Computed values

The 151Eu Mössbauer spectrum of C30H10Eu4O26 in P-1 was studied in r2SCAN+rVV10, where its mean isomer shift against EuF3 equals 0.4 mm/s.